Calculated properties

Sc0.5Ta0.5CoGe (space group Pnma), random solid solution / r2SCAN / mean abs. μ_spin in Co spheres 0.87 μB
MnIr0.75Ga0.25 (space group P4/mmm), random solid solution / r2SCAN / mean abs. μ_spin in Mn spheres 3.61 μB